Within GGA-PBEsol, orthorhombic ordered Sc₀.₅In₀.₅N [Amm2, no. 38] is found to have a unit cell volume (24 atoms) of 286.1 Å³ and a volume per atom of 11.92 Å³.
β-Zr₂N₂S was studied in HSE06 hybrid DFT, where its cell volume equals 144.0 Å³ and its number of formula units Z equals 2.
K5HBr4 [I4/mmm] was studied in PET-OMat-S+D3(BJ) (machine-learned potential), where its cell volume V equals 673.6 Å³ and its number of atoms in the cell equals 20.
Within MS0, tetragonal Ca₂AgCd [P4/mmm, no. 123] is found to have a unit cell volume of 107.2 Å³ and a number of formula units Z of 1.
rhombohedral In₂S₃ [R3̄m, no. 166] was studied in HSE06+D3, where its conventional cell volume (hexagonal axes) equals 362.3 Å³ and its number of atoms in the cell equals 15.
Within r2SCAN meta-GGA, tetragonal Y₅Ni₂Ga [I4/mcm, no. 140] is found to have a unit cell volume of 757.4 Å³ and a number of atoms in the cell of 32.
Within MACE-MPA-0 (machine-learned potential), A15 V₃Rh is found to have a unit cell volume (Z = 2) of 107.3 Å³.
cubic SrInO₃ [Pm3̄m, no. 221] was studied in TPSS, where its unit cell volume (Z = 1) equals 73.15 Å³.
Ti [Fm-3m] was studied in GGA-PBE, where its conventional cell volume (4 atoms) equals 69.52 Å³.
tetragonal Hg₄ZnSeTe₄ [I4̄, no. 82] was studied in GGA-PBEsol, where its unit cell volume equals 626.1 Å³ and its number of formula units Z equals 2.
Within SevenNet-l3i5 (machine-learned potential), tetragonal TaZnAl₂ [I4̄m2, no. 119] is found to have a volume of the conventional unit cell (Z = 2) of 125.6 Å³.
Within PET-OMat-S (machine-learned potential), Heusler Co2FeGe [Fm-3m] is found to have a unit cell volume of 188.7 Å³ and a number of atoms in the cell of 16.
Within DFT-LDA, Mg3N2 [P63/mmc] is found to have a unit cell volume (Z = 2) of 121.6 Å³ and a volume per atom of 12.16 Å³.
Sn2NbTe6 [Pcc2] was studied in r2SCAN+rVV10, where its unit cell volume equals 2235 Å³ and its number of formula units Z equals 8.
L11 NiCu [R3̄m, no. 166] was studied in SevenNet-l3i5 (machine-learned potential), where its unit cell volume (hexagonal axes, Z = 3) equals 67.20 Å³.
monoclinic RuFeIr₃ [C2/m, no. 12] was studied in PET-OMat-S (machine-learned potential), where its conventional cell volume equals 276.6 Å³ and its number of formula units Z equals 4.
rhombohedral BiCuTe₂ [R3m, no. 160] was studied in HSE06 hybrid DFT, where its unit cell volume (hexagonal axes, Z = 3) equals 363.6 Å³ and its volume per atom equals 30.30 Å³.
hexagonal VIrGe [P6̄m2, no. 187] was studied in r2SCAN meta-GGA, where its conventional cell volume equals 43.29 Å³, its number of atoms in the cell equals 3 and its volume per atom equals 14.43 Å³.
Within r2SCAN meta-GGA, orthorhombic SrGa₂As₂O₇ [Pnma, no. 62] is found to have a unit cell volume of 765.6 Å³, a number of formula units Z of 4 and a volume per atom of 15.95 Å³.
Within r2SCAN meta-GGA, trigonal NiAgCu₄ [P3̄m1, no. 164] is found to have a cell volume V (6 atoms) of 74.10 Å³ and a volume per atom of 12.35 Å³.
Ni3In2Bi2 [C2/m] was studied in optB88-vdW, where its conventional cell volume (Z = 2) equals 292.2 Å³.
Within GGA-PBEsol, orthorhombic GeSSe [I2₁2₁2₁, no. 24] is found to have a unit cell volume of 301.7 Å³, a number of formula units Z of 4 and a volume per atom of 25.14 Å³.
Within DFT-LDA, cubic Cu₂ZnO₄ [Fd3̄m, no. 227] (remark: doubtful) is found to have a cell volume V of 552.1 Å³ and a number of atoms in the cell of 56.
Within r2SCAN meta-GGA, rhombohedral Pb₃ZnS₃Te [R3m, no. 160] is found to have a conventional cell volume (hexagonal axes, Z = 3) of 695.0 Å³.